[r2SCAN] Li2IrF6 in P-31m: cell volume = 93.33 Å³, number of atoms in the cell = 9
[PBEsol] SrB2 in P6/mmm, No. 191: conventional cell volume (3 atoms) = 40.50 Å³, volume per atom = 13.50 Å³
[r2SCAN] ZrSnGe4Si2O16 in Cm, No. 8: unit-cell volume = 466.0 Å³, number of atoms in the cell = 48, volume per atom = 9.708 Å³
[PET-OMAD-S (machine-learned potential)] Al3PAsSb in Imm2, No. 44: cell volume = 286.9 Å³, number of formula units Z = 2
[r2SCAN] Cu2AlO2 in P-3m1, No. 164: volume of the conventional unit cell (5 atoms) = 51.75 Å³
[r2SCAN] Nb2VAu2 in I4/mmm: unit cell volume = 167.9 Å³, number of formula units Z = 2, volume per atom = 16.79 Å³
[r2SCAN] SmOsIrP2 in P4/nmm, No. 129: unit cell volume (Z = 2) = 163.5 Å³
[r2SCAN] V5MoGe2B in Amm2: conventional cell volume = 234.7 Å³, number of formula units Z = 2
[r2SCAN] Sr2NiGe2 in C2/m: cell volume V (Z = 4) = 483.2 Å³
[PET-OMat-S (machine-learned potential)] Nb4C3N in Pm-3m, No. 221: volume of the conventional unit cell (8 atoms) = 90.73 Å³
[HSE12s] MgAs2 in I4122, No. 98: conventional cell volume (12 atoms) = 289.7 Å³
[r2SCAN] Na4AgI5 in Immm, No. 71: cell volume = 651.1 Å³, number of formula units Z = 2, volume per atom = 32.55 Å³
[PET-OMat-S (machine-learned potential)] CuLi8 in I4/mmm, No. 139: unit cell volume = 315.0 Å³, number of formula units Z = 2
[r2SCAN+rVV10] BaPbBi2 in P4/mmm, No. 123: unit cell volume = 133.3 Å³, number of formula units Z = 1
[HSE06] NaScMnCl6 in P312, No. 149: unit cell volume = 228.1 Å³, number of formula units Z = 1, volume per atom = 25.34 Å³
[PBEsol] CsAgAu2Se2 in C2/m: unit cell volume = 367.6 Å³, number of formula units Z = 2
[SevenNet-0 (machine-learned potential)] PtZnSb2 in P-3m1: unit cell volume (4 atoms) = 89.07 Å³, volume per atom = 22.27 Å³
[MACE-MPA-0+D3(BJ) (machine-learned potential)] YSbOS2 in P4/nmm, No. 129: unit-cell volume = 202.0 Å³, number of formula units Z = 2, volume per atom = 20.20 Å³
[PBEsol] FeSe2 in Pa-3, No. 205: cell volume (12 atoms) = 184.4 Å³, volume per atom = 15.37 Å³
[PBEsol] CdMg2SeTe2 in P3m1, No. 156: volume of the conventional unit cell (Z = 1) = 186.9 Å³
[HSE06] ScZrN in P-6m2: cell volume V (6 atoms) = 94.84 Å³
[PBE] SrAlF5 in C2/c: volume of the conventional unit cell (Z = 4) = 423.4 Å³
[PBEsol] Ti3Be4B4 in I4/mmm, No. 139: unit cell volume (Z = 2) = 193.6 Å³
[r2SCAN] YPd5P2 in Immm, No. 71: unit cell volume (Z = 2) = 259.7 Å³, volume per atom = 16.23 Å³